YSe2 in C2/m, No. 12 was studied in PBEsol, where its conventional cell volume equals 307.2 Å³, its number of formula units Z equals 4 and its volume per atom equals 25.60 Å³.